Computed values

When electrons in Ba4InNbO8 (Cmmm, no. 65) is calculated with HSE06 + SOC, the Seebeck coefficient at 600 K and a carrier concentration of 1e+18 cm⁻³ is -639 μV K⁻¹, the Seebeck coefficient at 600 K and a carrier concentration of 1e+19 cm⁻³ is -442 μV K⁻¹, the Seebeck coefficient at 600 K and a carrier concentration of 1e+20 cm⁻³ is -253 μV K⁻¹ and the Seebeck coefficient at 600 K and a carrier concentration of 1e+21 cm⁻³ is -114 μV K⁻¹.
When La4Sn2P (C2/m) is calculated with r2SCAN, the volume dependence of the magnetic moment, ∂ln m/∂ln V is 1.70 and the bulk modulus (K) is 48.1 GPa.
We ran r2SCAN on KCuZrSe3 (Cmcm) and found that its Fröhlich coupling constant α for holes is 2.11, its hole-polaron binding energy E_b is 44 meV, its polaron effective mass m_p* (holes) is 0.74 m₀ and its effective longitudinal optical phonon frequency is 21 meV.
We ran r2SCAN with HSE06 band edges on F at the O position in Ba3(AsO4)2 (R-3m, no. 166) (direct coordinates 0 0 0.33, Wyckoff symbol 6c) and found that its (-/+) thermodynamic transition level above the valence band edge is 3.60 eV and its (-/+) thermodynamic transition level below the conduction band edge is 2.68 eV.
We ran r2SCAN+rVV10 with HSE06 band edges on cubic LaNi2 (111) on a cubic AlSb (100) substrate, lattice match 4 (remark: this method failed a lab check: a barrier's change between two metals on one substrate) and found that its Schottky barrier to the conduction band is 0.907 eV and its Schottky barrier to the valence band is 0.647 eV.
We ran r2SCAN on PtAu (R-3m) and found that its colour parameter L* is 85, its a* value is 1, its b* is 5 and its CIELAB chroma C* is 5.
We ran SCAN+rVV10 on Ir at the Co position in CrCoPt2 (P4/mmm, no. 123) (1 out of 8) (remark: doubtful: it includes the strain energy of another functional's geometry) and found that its ΔE_sub is -0.8 eV.
We ran r2SCAN + SOC on RbInMo2O8 (Pnma, no. 62) and found that its valence-band spin splitting Δ_v is 0.00 meV, its valence-band spin-splitting coefficient α is 0.00 eV Å, its spin splitting of the conduction band is 0.00 meV and its spin-splitting strength α in the conduction band is 0.00 eV Å.
When the (001) surface of Ni2Ge (Pnma) (ending in Ni over Ge) is calculated with r2SCAN, the vacuum work function is 4.7 eV.
We ran r2SCAN on ScTi2Pd8 (C2/m, no. 12) and found that its cell volume per atom is 15 Å³/atom.
When In11S16 (P-4m2, no. 115) is calculated with r2SCAN, the average volume of indium atoms by Bader partitioning is 16.9 Å^3 and the average volume of sulfur atoms by Bader partitioning is 28.9 Å^3.
When MoRu3 (P63/mmc, no. 194) is calculated with r2SCAN, the magnetic moment is 0.0 μB per atom.
When Ni4Ag (I4/m, no. 87) is calculated with EAM (force field), the C44 is 65.64 GPa, the ν_VRH is 0.357, the v_L (polycrystal) is 4.344 km/s, the transverse acoustic velocity v_T in polycrystalline form is 2.047 km/s and the Debye temperature (elastic) is 296.0 K.
When CoSbS2 (R-3m, no. 166) is calculated with r2SCAN, the absolute value of eQV_zz/h at the antimony nucleus is 303 MHz, the Sb NQR frequency ν_NQR (highest line) is 91.0 MHz, the principal component of the electric field gradient at the sulfur site is 4.04 ×10²¹ V/m², the η of the EFG at S is 0.00, the absolute value of eQV_zz/h at the sulfur nucleus is 6.78 MHz and the S NQR frequency ν_NQR (highest line) is 3.39 MHz.
When Pd2Au3Bi2 (P-1, no. 2) is calculated with r2SCAN, the formation enthalpy is -0.1 eV/atom.
When Ba2Mg6Au3 (P-62m, no. 189) is calculated with r2SCAN, the ε_2^inter(0.5 eV) is 98, the ε_2^inter(0.75 eV) is 60, the ε_2^inter(1 eV) is 39, the ε_2^inter(1.25 eV) is 33, the ε_2^inter(1.5 eV) is 19 and the ε_2^inter(2 eV) is 8.7.
We ran HSE06 on Ti2VO5 (Cc, no. 9) and found that its calculated band-gap energy is 1.2 eV.
When Y6Si2SbSe3 (C2/m, no. 12) is calculated with r2SCAN+rVV10, the unscreened free-carrier plasma energy ħω_p is 3.16 eV, the minimum principal-axis bare plasma energy ħω_p,min is 2.97 eV, the lowest plasmon energy ħω_pl is 15.64 eV, the interband transition threshold is 0.64 eV, the solar absorptance of an opaque sample is 63 % and the fraction of daylight transmitted by a 10-nm-thick film is 43 %.
When CrNi5Pt6 (Immm, no. 71) is calculated with r2SCAN, the 3d orbital population per Cr atom (occupied states) is 4.9, the occupied Cr 3d band centre relative to E_F is -2.40 eV, the 3d orbital population per Ni atom (occupied states) is 8.7, the occupied Ni 3d band centre relative to E_F is -2.03 eV, the 5d orbital population per Pt atom (occupied states) is 9.0 and the occupied Pt 5d band centre relative to E_F is -3.83 eV.
We ran PBEsol on CrLi8 (I4/mmm, no. 139) and found that its lowest ω_opt(Γ) (< 0 if imaginary) is 135.0 cm⁻¹.
We ran PBEsol on Sc4Zr2Al2ON (I4/mmm, no. 139) and found that its lowest ω_opt(Γ) (< 0 if imaginary) is 91.27 cm⁻¹.
We ran r2SCAN with HSE06 band edges on a TaPt3/4H-SiC (000-1) stack (remark: this method failed its lab check) and found that its Schottky barrier to the conduction band is 1.21 eV and its Schottky barrier to the valence band is 1.93 eV.
We ran vdW-DF3-opt2 on AlB2N3 (P63/m) and found that its m_e* is 0.40 m₀.
We ran r2SCAN on Ge at the P position in ordered GaP0.5Sb0.5 (I-42d, no. 122) (1 out of 10) and found that its length of lattice vector a is 5.808 Å, its lattice parameter c is 11.52 Å, its mean dopant–neighbour distance over the 4 closest atoms is 2.426 Å and its relative change in volume per atom is 0.644 %.